Na2Ca2Ta3O10 (I4/mmm) by DFT-r2SCAN => shear modulus 58.4 GPa, Young's modulus 153 GPa, Poisson ratio 0.31, density 6.21 g/cm³, hydrostatic bulk modulus 129 GPa